Calculated properties

Zr4Co3Zn [Pmm2] was studied in DFT (r2SCAN), where its Zr 4d PDOS at EF (states/eV/Zr atom) equals 0.69, its Co 3d PDOS at EF (states/eV/Co atom) equals 0.36 and its Zn 3d PDOS at EF (states/eV/Zn atom) equals 0.014.